Simulation summary

Q: What does r²SCAN+rVV10 with HSE06 band edges give for Fm-3m Co2FeAl(100) on Pm-3m KMgF3(100) (remark: this method failed a lab check: a barrier's change between two metals on one substrate)?
A: The n-SBH is 3.20 eV and the p-SBH is 6.60 eV.